Computed values

Formula & Symmetry & Case & Method & Result \\
\hline
half-Heusler ScAuSn & F-43m & Mg on Sc's site, in the growth that favours it most & r²SCAN with HSE06 band edges & formation energy with Fermi level at valence band top (charge 0) 0.20 eV; formation energy with Fermi level at valence band top (charge -1) 0.22 eV \\
As6NiRu & C2/m & - & r²SCAN & volume 18.5 Å³/atom \\